DFT results

We ran r²SCAN on CdCu2SiSe3S [Cm, No. 8] and found that its vibrational free energy (50 K) is 32 meV/atom, its vibrational free energy (100 K) is 27 meV/atom, its vibrational free energy (200 K) is 6 meV/atom, its vibrational free energy (298 K) is -25 meV/atom, its vibrational free energy (600 K) is -164 meV/atom and its vibrational free energy (1000 K) is -407 meV/atom.
When brownmillerite GaMnSr2O5 is calculated with r2SCAN+U, the vibrational free energy (50 K) is 58 meV/atom, the vibrational free energy (100 K) is 56 meV/atom, the vibrational free energy (200 K) is 46 meV/atom, the vibrational free energy (298 K) is 27 meV/atom, the vibrational free energy (600 K) is -69 meV/atom and the vibrational free energy (1000 K) is -252 meV/atom.
When knorringite (Cr2Mg3Si3O12) is calculated with r2SCAN+U, the vibrational free energy (50 K) is 85 meV/atom, the vibrational free energy (100 K) is 85 meV/atom, the vibrational free energy (200 K) is 79 meV/atom, the vibrational free energy (298 K) is 67 meV/atom, the vibrational free energy (600 K) is -3 meV/atom and the vibrational free energy (1000 K) is -147 meV/atom.
When AlCrW2O8 [P2/c] is calculated with r2SCAN+U, the vibrational free energy (50 K) is 77 meV/atom, the vibrational free energy (100 K) is 77 meV/atom, the vibrational free energy (200 K) is 70 meV/atom, the vibrational free energy (298 K) is 58 meV/atom, the vibrational free energy (600 K) is -15 meV/atom and the vibrational free energy (1000 K) is -165 meV/atom.
We ran r²SCAN on WNa6O6 [R-3, No. 148] and found that its vibrational free energy (50 K) is 58 meV/atom, its vibrational free energy (100 K) is 56 meV/atom, its vibrational free energy (200 K) is 47 meV/atom, its vibrational free energy (298 K) is 29 meV/atom, its vibrational free energy (600 K) is -63 meV/atom and its vibrational free energy (1000 K) is -241 meV/atom.
When MgGeSb2 [I-42d, No. 122] is calculated with r2SCAN+rVV10, the vibrational free energy (50 K) is 28 meV/atom, the vibrational free energy (100 K) is 22 meV/atom, the vibrational free energy (200 K) is -1 meV/atom, the vibrational free energy (298 K) is -35 meV/atom, the vibrational free energy (600 K) is -183 meV/atom and the vibrational free energy (1000 K) is -438 meV/atom.
We ran r²SCAN on SmRhO3 [Pnma] and found that its vibrational free energy (50 K) is 63 meV/atom, its vibrational free energy (100 K) is 61 meV/atom, its vibrational free energy (200 K) is 52 meV/atom, its vibrational free energy (298 K) is 34 meV/atom, its vibrational free energy (600 K) is -55 meV/atom and its vibrational free energy (1000 K) is -229 meV/atom.
We ran r²SCAN on AlIrRuHf [F-43m, No. 216] and found that its vibrational free energy (50 K) is 36 meV/atom, its vibrational free energy (100 K) is 33 meV/atom, its vibrational free energy (200 K) is 18 meV/atom, its vibrational free energy (298 K) is -8 meV/atom, its vibrational free energy (600 K) is -129 meV/atom and its vibrational free energy (1000 K) is -348 meV/atom.
We ran r²SCAN on Ta7YO19 [P-6c2, No. 188] and found that its vibrational free energy (50 K) is 70 meV/atom, its vibrational free energy (100 K) is 68 meV/atom, its vibrational free energy (200 K) is 59 meV/atom, its vibrational free energy (298 K) is 42 meV/atom, its vibrational free energy (600 K) is -44 meV/atom and its vibrational free energy (1000 K) is -213 meV/atom.
When Cu2MgO4 [I41/a] is calculated with r²SCAN, the vibrational free energy (50 K) is 72 meV/atom, the vibrational free energy (100 K) is 71 meV/atom, the vibrational free energy (200 K) is 63 meV/atom, the vibrational free energy (298 K) is 49 meV/atom, the vibrational free energy (600 K) is -28 meV/atom and the vibrational free energy (1000 K) is -187 meV/atom.
We ran r²SCAN on SrBiVO5 [P-1] and found that its vibrational free energy (50 K) is 62 meV/atom, its vibrational free energy (100 K) is 59 meV/atom, its vibrational free energy (200 K) is 46 meV/atom, its vibrational free energy (298 K) is 25 meV/atom, its vibrational free energy (600 K) is -75 meV/atom and its vibrational free energy (1000 K) is -265 meV/atom.
We ran r²SCAN on Aurivillius-phase W2Bi2O9 [Pbcn, No. 60] and found that its vibrational free energy (50 K) is 65 meV/atom, its vibrational free energy (100 K) is 62 meV/atom, its vibrational free energy (200 K) is 51 meV/atom, its vibrational free energy (298 K) is 31 meV/atom, its vibrational free energy (600 K) is -64 meV/atom and its vibrational free energy (1000 K) is -246 meV/atom.
When SnAgDy [P63mc, No. 186] is calculated with r²SCAN, the vibrational free energy (50 K) is 19 meV/atom, the vibrational free energy (100 K) is 13 meV/atom, the vibrational free energy (200 K) is -15 meV/atom, the vibrational free energy (298 K) is -54 meV/atom, the vibrational free energy (600 K) is -219 meV/atom and the vibrational free energy (1000 K) is -498 meV/atom.
We ran r2SCAN+rVV10 on La3MnS6 [Cmc21] and found that its vibrational free energy (50 K) is 32 meV/atom, its vibrational free energy (100 K) is 27 meV/atom, its vibrational free energy (200 K) is 8 meV/atom, its vibrational free energy (298 K) is -22 meV/atom, its vibrational free energy (600 K) is -157 meV/atom and its vibrational free energy (1000 K) is -396 meV/atom.
We ran r2SCAN+U on VGaSc2O6 [R3, No. 146] and found that its vibrational free energy (50 K) is 68 meV/atom, its vibrational free energy (100 K) is 67 meV/atom, its vibrational free energy (200 K) is 61 meV/atom, its vibrational free energy (298 K) is 47 meV/atom, its vibrational free energy (600 K) is -31 meV/atom and its vibrational free energy (1000 K) is -190 meV/atom.
When SrPtTeO6 [P312] is calculated with r²SCAN, the vibrational free energy (50 K) is 71 meV/atom, the vibrational free energy (100 K) is 69 meV/atom, the vibrational free energy (200 K) is 60 meV/atom, the vibrational free energy (298 K) is 43 meV/atom, the vibrational free energy (600 K) is -41 meV/atom and the vibrational free energy (1000 K) is -208 meV/atom.
When InAuSe2 [P42/m, No. 84] is calculated with r2SCAN+rVV10, the vibrational free energy (50 K) is 20 meV/atom, the vibrational free energy (100 K) is 11 meV/atom, the vibrational free energy (200 K) is -19 meV/atom, the vibrational free energy (298 K) is -62 meV/atom, the vibrational free energy (600 K) is -235 meV/atom and the vibrational free energy (1000 K) is -525 meV/atom.
We ran r²SCAN on Ba2YOsO6 [Fm-3m] and found that its vibrational free energy (50 K) is 54 meV/atom, its vibrational free energy (100 K) is 52 meV/atom, its vibrational free energy (200 K) is 39 meV/atom, its vibrational free energy (298 K) is 17 meV/atom, its vibrational free energy (600 K) is -88 meV/atom and its vibrational free energy (1000 K) is -283 meV/atom.
We ran r²SCAN on Sc2Ag3YSe6 [C2/m, No. 12] and found that its vibrational free energy (50 K) is 20 meV/atom, its vibrational free energy (100 K) is 12 meV/atom, its vibrational free energy (200 K) is -17 meV/atom, its vibrational free energy (298 K) is -58 meV/atom, its vibrational free energy (600 K) is -227 meV/atom and its vibrational free energy (1000 K) is -511 meV/atom.
We ran r²SCAN on Pt5Ca [P6/mmm, No. 191] and found that its vibrational free energy (50 K) is 22 meV/atom, its vibrational free energy (100 K) is 15 meV/atom, its vibrational free energy (200 K) is -11 meV/atom, its vibrational free energy (298 K) is -49 meV/atom, its vibrational free energy (600 K) is -208 meV/atom and its vibrational free energy (1000 K) is -480 meV/atom.
When ordered Ba0.25Sr0.75O [Cmmm, No. 65] is calculated with r²SCAN, the vibrational free energy (50 K) is 37 meV/atom, the vibrational free energy (100 K) is 35 meV/atom, the vibrational free energy (200 K) is 19 meV/atom, the vibrational free energy (298 K) is -8 meV/atom, the vibrational free energy (600 K) is -129 meV/atom and the vibrational free energy (1000 K) is -350 meV/atom.
We ran r²SCAN on RbCO2N4 [C2/c] and found that its vibrational free energy (50 K) is 112 meV/atom, its vibrational free energy (100 K) is 109 meV/atom, its vibrational free energy (200 K) is 97 meV/atom, its vibrational free energy (298 K) is 79 meV/atom, its vibrational free energy (600 K) is -4 meV/atom and its vibrational free energy (1000 K) is -161 meV/atom.
When Cs3SbO3 [P213, No. 198] is calculated with r2SCAN+rVV10, the vibrational free energy (50 K) is 34 meV/atom, the vibrational free energy (100 K) is 28 meV/atom, the vibrational free energy (200 K) is 2 meV/atom, the vibrational free energy (298 K) is -33 meV/atom, the vibrational free energy (600 K) is -183 meV/atom and the vibrational free energy (1000 K) is -440 meV/atom.
When BaS2F10 [C2/c] is calculated with r2SCAN+rVV10, the vibrational free energy (50 K) is 57 meV/atom, the vibrational free energy (100 K) is 54 meV/atom, the vibrational free energy (200 K) is 39 meV/atom, the vibrational free energy (298 K) is 16 meV/atom, the vibrational free energy (600 K) is -91 meV/atom and the vibrational free energy (1000 K) is -289 meV/atom.
When Ta2Ba2TeO10 [Pbca, No. 61] is calculated with r²SCAN, the vibrational free energy (50 K) is 65 meV/atom, the vibrational free energy (100 K) is 63 meV/atom, the vibrational free energy (200 K) is 52 meV/atom, the vibrational free energy (298 K) is 33 meV/atom, the vibrational free energy (600 K) is -62 meV/atom and the vibrational free energy (1000 K) is -242 meV/atom.
We ran r2SCAN+rVV10 on half-Heusler BiPdGd and found that its vibrational free energy (50 K) is 19 meV/atom, its vibrational free energy (100 K) is 12 meV/atom, its vibrational free energy (200 K) is -16 meV/atom, its vibrational free energy (298 K) is -55 meV/atom, its vibrational free energy (600 K) is -221 meV/atom and its vibrational free energy (1000 K) is -501 meV/atom.
When 6H-perovskite Ru2MgBa3O9 is calculated with r²SCAN, the vibrational free energy (50 K) is 58 meV/atom, the vibrational free energy (100 K) is 56 meV/atom, the vibrational free energy (200 K) is 45 meV/atom, the vibrational free energy (298 K) is 25 meV/atom, the vibrational free energy (600 K) is -72 meV/atom and the vibrational free energy (1000 K) is -257 meV/atom.
We ran r²SCAN on Th2N2Te [I4/mmm, No. 139] and found that its vibrational free energy (50 K) is 46 meV/atom, its vibrational free energy (100 K) is 42 meV/atom, its vibrational free energy (200 K) is 23 meV/atom, its vibrational free energy (298 K) is -4 meV/atom, its vibrational free energy (600 K) is -127 meV/atom and its vibrational free energy (1000 K) is -348 meV/atom.
When YAsS [Pnma, No. 62] is calculated with r²SCAN, the vibrational free energy (50 K) is 33 meV/atom, the vibrational free energy (100 K) is 31 meV/atom, the vibrational free energy (200 K) is 14 meV/atom, the vibrational free energy (298 K) is -13 meV/atom, the vibrational free energy (600 K) is -139 meV/atom and the vibrational free energy (1000 K) is -365 meV/atom.
We ran r²SCAN on Ga2PbO4 [Ama2, No. 40] and found that its vibrational free energy (50 K) is 61 meV/atom, its vibrational free energy (100 K) is 58 meV/atom, its vibrational free energy (200 K) is 45 meV/atom, its vibrational free energy (298 K) is 24 meV/atom, its vibrational free energy (600 K) is -78 meV/atom and its vibrational free energy (1000 K) is -269 meV/atom.
We ran r²SCAN on WScN3 [R3c, No. 161] and found that its vibrational free energy (50 K) is 73 meV/atom, its vibrational free energy (100 K) is 72 meV/atom, its vibrational free energy (200 K) is 64 meV/atom, its vibrational free energy (298 K) is 49 meV/atom, its vibrational free energy (600 K) is -32 meV/atom and its vibrational free energy (1000 K) is -194 meV/atom.
We ran r2SCAN+U on Fe2Sc2O7 [Fd-3m] and found that its vibrational free energy (50 K) is 62 meV/atom, its vibrational free energy (100 K) is 61 meV/atom, its vibrational free energy (200 K) is 52 meV/atom, its vibrational free energy (298 K) is 36 meV/atom, its vibrational free energy (600 K) is -51 meV/atom and its vibrational free energy (1000 K) is -223 meV/atom.